[HSE06] non-crystalline lanthanum silicon aluminum oxide (Si/(La+Si+Al) = 0.35, Al/(La+Si+Al) = 0.25) (remark: a learned potential made the glass): calculated electronic band gap taking tail states into account = 5.597 eV
[r2SCAN] SrPdPt2O6 [Cmmm]: maximum polar-mode LO frequency ωLO = 668 1/cm
[r²SCAN+rVV10] non-crystalline hafnium yttrium lanthanum aluminum oxide (Y/(Hf+Y+La+Al) = 0.25, La/(Hf+Y+La+Al) = 0.18, Al/(Hf+Y+La+Al) = 0.09) (remark: a learned potential made the glass): mass per unit volume = 7.39 g/cm^3
[r²SCAN+rVV10] Ag2HgSnI6 [P1]: energy above the convex hull = 29 meV per atom, energy of cohesion = 2.26 eV atom⁻¹, theoretical density = 5.86 g/cm^3, energy of formation including the spin-orbit interaction = -0.323 eV atom⁻¹
[r²SCAN+rVV10 with HSE06 band edges] Al2CuAgTe4 [I-4, No. 82], missing Te atom (VTe): PL band width W(300 K) for hole capture by the -1 state = 0.25 eV
[r2SCAN] Sr4O3F2 [C2/m, No. 12]: static εr = 10
[r2SCAN] CrMo4Ta5 [P4/mmm, No. 123]: R at λ = 450 nm = 51 %, R at λ = 550 nm = 49 %, R at λ = 633 nm = 53 %, R at λ = 650 nm = 54 %
[r2SCAN] RbNbO5AsCl [P4/nmm, No. 129]: main component Vzz of the EFG tensor at Cl = 2.66 ×10²¹ V/m², EFG asymmetry parameter η at the Cl site = 0.00, magnitude of the Cl quadrupole coupling constant = 5.26 MHz, position of the highest-frequency peak in the chlorine NQR spectrum = 2.63 MHz
[AM05] CdAgZn [P-6m2]: average DOS within approximately ±0.2 eV of the Fermi level = 0.222 states/eV per atom, ⟨vF⟩ = 11.90 10⁵ m/s
[r²SCANh] C7H5NO5 [P-1], +0.75% biaxial strain in the (001) plane: calculated bandgap energy = 3.5 eV
[HISS] Hf3TiSe5Te3 [P3m1], at 4 GPa: average DOS within approximately ±0.4 eV of the Fermi level = 0.164 states/eV per atom
[r2SCAN] Cd5SSe4 [C2/m, No. 12]: V/N = 23 Å3/atom
[TASK] Cu2ScYO2S2 [P4mm, No. 99]: calculated Eg^dir = 2.474 eV
[r²SCAN with spin–orbit coupling] SrGeSe2 [Pmc2_1, No. 26], holes (remark: The undoped crystal's own electrons and holes change the coefficient by 10 μV/K or more up to 10¹⁸ per cm³ at 900 K, and the second set's often at heavier doping and lower temperature too. Those values hang on the gap, and on giving electrons and holes the same relaxation time. r2SCAN usually makes a gap too narrow. HSE06 gives these bands a gap of 1.07 eV): thermopower at 600 K for a doping level of 1e+18 cm⁻³ = 618 μV K⁻¹, thermopower at 600 K for a doping level of 1e+19 cm⁻³ = 422 μV K⁻¹, thermopower at 600 K for a doping level of 1e+20 cm⁻³ = 241 μV K⁻¹, thermopower at 600 K for a doping level of 1e+21 cm⁻³ = 111 μV K⁻¹
[r²SCAN+rVV10] C9H11AlN2 [C2/m, No. 12]: energy above the convex hull = 221 meV per atom, energy of cohesion = 4.81 eV atom⁻¹, theoretical density = 1.31 g/cm^3
[r2SCAN] Mg6ScY2 [P6/mmm, No. 191]: Re εr at 633 nm wavelength = -9.2, imaginary part of the dielectric function at 633 nm = 15
[r²SCAN+U] WCs3F8 [I-42m, No. 121]: average electron effective mass = 3.50 m0
[HSE06] AuCa2O2Cl [R-3m, No. 166]: V/N = 19 Å3/atom
[HSE06] CuDyCaSe3 [Cmcm, No. 63] (remark: 4f levels left out): calculated bandgap energy = 1.8 eV
[r2SCAN] GaRhRuGe [F-43m, No. 216]: unscreened Drude plasma energy = 3.58 eV, energy of the lowest-lying plasmon = 19.89 eV, absorptance averaged over the solar spectrum in the opaque limit = 43 %, light transmittance τv of a 10 nm layer = 22 %, mean imaginary dielectric constant ε₂ due to interband transitions at wavelengths of 800 to 2500 nm = 39
[PBEsol] stannous sulfide (SnS), two-dimensional (2D) nanosheet: average nearest-neighbor distance ⟨dNN⟩ = 2.557 angstrom, separation of the outermost nuclei along the surface normal = 2.833 angstrom, a = 4.044 angstrom, unit-cell edge length b = 4.094 angstrom, average S-site bond length (5 nearest neighbors) = 2.826 angstrom
[r2SCAN] Hf4AuS8 [F-43m, No. 216]: mean net atomic charge of Au from Bader analysis = 0.28 e, mean net atomic charge of Hf from Bader analysis = 2.19 e, mean net atomic charge of S from Bader analysis = -1.13 e
[r²SCAN+U] AcMn3Ga4O12 [Im-3]: average QTAIM atomic volume of Mn = 8.9 Å^3, average QTAIM atomic volume of Ga = 6.9 Å^3, average QTAIM atomic volume of Ac = 17.6 Å^3, average QTAIM atomic volume of O = 11.3 Å^3
[r²SCAN shifted to the HSE06 gap] Rb2Fr3AtO6 [C2/m, No. 12]: static index of refraction (electronic only) = 1.86, high-frequency dielectric constant = 3.47, RI at 589 nm = 1.93, optical birefringence (λ → ∞) = 0.029, optical birefringence at 589 nm = 0.048, energy at which direct absorption first reaches 1 per micrometre = 2.86 eV